{"formula": "ordered Mg₀.₇₅Zn₀.₂₅Te", "sg": "P4̄3m, No. 215", "xc": "HSE", "volume of the unit cell (8 atoms) [Å³]": 260.4}
{"formula": "Na₃BiS₄", "sg": "I4̄3m, No. 217", "xc": "r²SCAN", "unit-cell volume [Å³]": 374.1, "number of formula units Z": 2}
{"formula": "ordered Ge₀.₅SiSn₀.₅C", "sg": "Imm2, No. 44", "xc": "r²SCAN", "unit cell volume (12 atoms) [Å³]": 177.1}
{"formula": "BaSrCa2As2O", "sg": "I4mm", "xc": "GGA-PBEsol", "volume of the conventional unit cell (Z = 2) [Å³]": 352.0}
{"formula": "Al₃SnO₆", "sg": "R3̄, No. 148", "xc": "r²SCAN", "unit-cell volume (hexagonal axes, 60 atoms) [Å³]": 634.8}
{"formula": "S", "sg": "Cmcm, No. 63", "xc": "HSE06+D3", "volume of the unit cell (8 atoms) [Å³]": 206.3}
{"formula": "claudetite (As2O3)", "sg": "P21/c", "xc": "HSE06+D3", "unit cell volume [Å³]": 305.0, "number of atoms in the cell": 20}
{"formula": "HfZrTa₂Ge₂", "sg": "I4mm, No. 107", "xc": "PET-MAD-S 1.6 (machine-learned potential)", "cell volume [Å³]": 221.4, "number of formula units Z": 2}
{"formula": "MgCd₂Ir₂Ag", "sg": "I4mm, No. 107", "xc": "r2SCAN-L", "volume of the conventional unit cell (Z = 4) [Å³]": 409.9, "volume per atom [Å³]": 17.08}
{"formula": "pseudobrookite-type CoTi₂O₅", "xc": "GGA-PBEsol", "unit cell volume (Z = 4) [Å³]": 357.1}
{"formula": "Cu₃Te₂", "sg": "P3̄m1, No. 164", "xc": "r²SCAN", "unit cell volume [Å³]": 97.65, "number of atoms in the cell": 5}
{"formula": "BaSrZnGe", "sg": "Amm2, No. 38", "xc": "HSE", "cell volume V [Å³]": 265.6, "number of formula units Z": 2}
{"formula": "MgYZnGe₂", "sg": "P3m1, No. 156", "xc": "r2SCAN+SOC", "conventional cell volume (Z = 1) [Å³]": 107.4, "volume per atom [Å³]": 21.48}
{"formula": "Bi₂CdIrO₈", "sg": "Cmmm, No. 65", "xc": "r²SCAN", "conventional cell volume (24 atoms) [Å³]": 320.9}
{"formula": "MoGaB₄", "sg": "Immm, No. 71", "xc": "BEEF-vdW", "cell volume V (Z = 2) [Å³]": 109.2, "volume per atom [Å³]": 9.102}
{"formula": "ordered YPd₂Al₀.₅Ga₁.₅", "sg": "Amm2, No. 38", "xc": "r²SCAN", "unit cell volume (20 atoms) [Å³]": 365.8}
{"formula": "BN", "sg": "P6₃/mmc, No. 194", "xc": "GFN1-xTB (tight binding)", "unit cell volume (4 atoms) [Å³]": 22.56}
{"formula": "BaPdCd", "sg": "P4/nmm, No. 129", "xc": "GGA-PBEsol", "cell volume [Å³]": 160.1, "number of formula units Z": 2, "volume per atom [Å³]": 26.69}
{"formula": "PtCd", "sg": "P2₁3, No. 198", "xc": "r2SCAN+rVV10", "volume of the conventional unit cell [Å³]": 139.0, "number of atoms in the cell": 8}
{"formula": "BiSb₂Br₂", "sg": "C2/m, No. 12", "xc": "r2SCAN+rVV10", "volume of the unit cell [Å³]": 686.8, "number of formula units Z": 4}
{"formula": "LiMgMn₂Te₄", "sg": "I4̄, No. 82", "xc": "r²SCAN", "cell volume [Å³]": 505.9, "number of formula units Z": 2}
{"formula": "BaSr₄Ni", "sg": "C2/c, No. 15", "xc": "r²SCAN", "cell volume V (Z = 4) [Å³]": 1155}
{"formula": "La₂Pd₂Cd", "sg": "P4/mbm, No. 127", "xc": "GGA-PBEsol", "unit cell volume (Z = 2) [Å³]": 237.3}
{"formula": "Zr₂Au₂In", "sg": "P4/mbm, No. 127", "xc": "PET-OMat-S (machine-learned potential)", "volume of the unit cell [Å³]": 208.9, "number of atoms in the cell": 10}